| Crystal | Symmetry | System | Theory | Result |
|---|---|---|---|---|
| Mn<sub>4</sub>Ge | No. 87 | double counting: fixed, kelvin: 600 | r²SCAN+DMFT at 600 K with a fixed double counting, paramagnetic | PM-state E<sub>gap</sub> (DMFT) 0.0 eV; largest unscreened (instantaneous) local moment along one axis within DMFT 3.25 μB |
| Ni<sub>2</sub>PtGa | No. 123 | double counting: fixed, kelvin: 600 | r²SCAN+DMFT at 600 K with a fixed double counting, paramagnetic | PM-state E<sub>gap</sub> (DMFT) 0.0 eV |